With PET-MAD-S 1.6 (machine-learned potential), we obtain for K4AgCl5 in I4 a unit cell volume (Z = 2) of 579.9 Å³ and a volume per atom of 29.00 Å³.
Calculations on C10H6F4I2N2S in P-1 with r2SCAN+rVV10 yield a cell volume V of 657.0 Å³, a number of atoms in the cell of 50 and a volume per atom of 13.14 Å³.